DFT results

## BaCdS2 (Pnma)
r²SCAN+rVV10 and r²SCAN results
strongest infrared line: 209 cm-1
strongest infrared line's intensity: 265 km/mol
total infrared intensity: 1459 km/mol
highest polar longitudinal frequency: 319 cm-1

## Ir3Al4 (R-3m), (0001) surface, 13.5 Å film
HSE06 results
density of states within about 0.2 eV of the Fermi level: 0.376 states/eV per atom

## RhTa (#123)
PBEsol results
formation energy: -0.48 eV/atom

## MgMo6S8 (R-3)
r2SCAN results
resistivity times mean free path along worst axis: 35.5 ×10⁻¹⁶ Ω m²

## Na2YScTe4 (P2/m, #10)
MACE-MPA-0 (machine-learned potential) results
formation energy: -1.28 eV/atom

## Cu$_2$Ni (#164), (0001) surface plane, 18.4 Å thick film
r²SCAN+rVV10 results
surface energy: 1.97 J/m2

## Ag$_2$RbPO$_4$ (#121)
r2SCAN results
energy above hull: 0.0 meV/atom
cohesive energy: 4.27 eV/atom
density: 5.50 g/cm³

## La2Zr2O7 (Fd-3m)
PBEsol, at the ground state's structure results
estimated depth of Ce³⁺'s 5d level below the conduction band: 0.09 eV

## PtBaSO$_6$ (#149)
r²SCAN+D3(BJ) results
lowest optical phonon at the zone centre (negative if imaginary): 94.09 cm⁻¹
mean electronic relative permittivity: 4.295
long-wavelength refractive index (mean over directions): 2.072
birefringence (extraordinary less ordinary index): -0.404

## Ga$_3$Cd$_3$Te$_2$SeI$_3$ (#157)
PET-OMat-S+D3(BJ) (machine-learned potential) results
bulk modulus: 22 GPa

## α-AlLi$_5$O$_4$, C replacing O, 8c site (0.01, 0.51, 0.75)
r²SCAN with HSE06 band edges results
remark: further charges may be stable
unpaired electrons (charge +4): 0.00
unpaired electrons (charge +2): 2
unpaired electrons (charge +1): 3
unpaired electrons (charge 0): 2
unpaired electrons (charge -1): 1
unpaired electrons (charge -2): 0.00

## C$_9$H$_{13}$NO$_4$ (#4)
r²SCAN+rVV10 results
volume: 9.0 Å³/atom

## SrF$_4$ (#12), hole carriers
HSE06 with spin–orbit coupling results
highest power factor over relaxation time (300 K): 68 ×10¹⁰ W/(m K² s)
highest power factor over relaxation time (600 K): 110 ×10¹⁰ W/(m K² s)
highest power factor over relaxation time (900 K): 110 ×10¹⁰ W/(m K² s)

## ZrSe (P63mc)
r²SCAN-L results
volume: 24.2 Å³/atom

## RuYGe$_2$ (#11)
r2SCAN results
field gradient Vzz (Y): -2.50 ×10²¹ V/m²
field gradient's asymmetry (Y): 0.53
field gradient Vzz (Ru): -4.24 ×10²¹ V/m²
field gradient's asymmetry (Ru): 0.31
quadrupole coupling size (Ru): 47.2 MHz
highest NQR line (Ru): 13.9 MHz

## beta-CoB$_4$O$_7$, T = 600 K
r²SCAN+U results
cubic forces at classical thermal displacements percent of harmonic: 14
four phonon percent of heat carrying phonons scattering: 8
tunnelling percent of conductivity: 12

## HfTe3 (P21/m)
r²SCAN+rVV10 results
states at Fermi level with spin-orbit coupling: 0.28 per eV per atom

## Ba2NiPt6P (R-3m)
r2SCAN results
mean Bader charge (Ba): 1.38 e
mean Bader charge (Ni): 0.26 e
mean Bader charge (Pt): -0.52 e
mean Bader charge (P): 0.10 e

## LiCrB$_2$O$_6$H (#5)
r²SCAN+U results
calculated least direct gap: 0.47 eV

## BiGaPd$_5$ (#123)
r2SCAN results
nearest neighbours (Pd–Ga): 2.72 Å
nearest neighbours (Pd–Pd): 2.72 Å
nearest neighbours (Pd–Bi): 2.77 Å

## PbGe4O9 (C2), holes
r²SCAN with spin–orbit coupling results
highest power factor over relaxation time (300 K): 14 ×10¹⁰ W/(m K² s)
highest power factor over relaxation time (600 K): 17 ×10¹⁰ W/(m K² s)
highest power factor over relaxation time (900 K): 17 ×10¹⁰ W/(m K² s)

## CuBaAs (#187)
r²SCAN with spin–orbit coupling results
remark: The undoped crystal's own electrons and holes change the coefficient by 10 μV/K or more up to 10¹⁸ per cm³ at 300 K, up to 10¹⁹ at 600 K and up to 10²⁰ at 900 K, and the second set's often at heavier doping and lower temperature too. Those values hang on the gap, and on giving electrons and holes the same relaxation time. r2SCAN usually makes a gap too narrow. HSE06 gives these bands a gap of 0.55 eV
undoped carriers of each sign (300 K): 2.3e+18 per cm³
undoped carriers of each sign (600 K): 2.9e+19 per cm³
undoped carriers of each sign (900 K): 8.9e+19 per cm³

## FeY$_3$B$_7$ (#63)
r²SCAN with spin–orbit coupling results
spin magnetisation: 0.05 T

## Ag$_2$RhY$_8$ (#12)
r2SCAN results
site moments (Rh): 0.05 μB

## MgNiCo3O8 (R-3m)
r²SCAN+U results
isochoric specific heat at 298 K: 0.595 J/(g K)

## monoclinic ZrO$_2$ (#14), Ge replacing Zr
r²SCAN with HSE06 band edges results
remark: further charges may be stable
transition level above valence band (+2/0): 0.82 eV
transition level below conduction band (+2/0): 4.38 eV
transition level above valence band (0/-2): 3.73 eV
transition level below conduction band (0/-2): 1.47 eV

## Fe3C-type Pt$_3$Si, (010) surface plane, Pt-terminated, with PtSi beneath
r2SCAN results
work function: 5.15 eV

## CuLa (#62), (101) surface plane
r²SCAN+rVV10 results
work function: 2.48 eV

## Al$_2$Ca$_4$Si$_2$O$_{11}$ (#5), Al on the Ca site, 4c site (0.24, 0.51, 0.22)
r²SCAN with HSE06 band edges results
zero phonon line (hole capture at charge 0): 5.15 eV
relaxation energy (hole capture at charge 0): 1.95 eV
mean phonon energy (hole capture at charge 0): 54 meV
classical barrier to nonradiative capture (hole capture at charge 0): 1.31 eV
emission peak if radiative (hole capture at charge 0): 3.20 eV
emission width at 300 K (hole capture at charge 0): 0.87 eV

## NpCs$_2$F$_6$ (#164)
r²SCAN+U results
magnetisation: 0.19 T

## AgK$_3$F$_7$ (#8)
r2SCAN results
field gradient Vzz (Ag): -16.0 ×10²¹ V/m²
field gradient's asymmetry (Ag): 0.02

## TiHf$_3$N$_4$ (#12), C replacing N (site 1 of 5), on 1 of 24 sublattice sites
HSE06 results
density of states within about 0.4 eV of the Fermi level: 0.290 states/eV per atom